VASP (PBE, rigid bands) run on H/Ge1Si1/Br under 1% compressive strain at an electron sheet density of 1.25×10¹³ cm⁻² finished: energy-gap Stark shift = 44 meV, gate-stack CET = 1.66 nm